r2SCAN run on Ti4VBi2 (space group I4/mcm) finished: volume = 21 Å³ per atom
r2SCAN run on Pt3Ca4 (space group R-3m) finished: volume = 24 Å³ per atom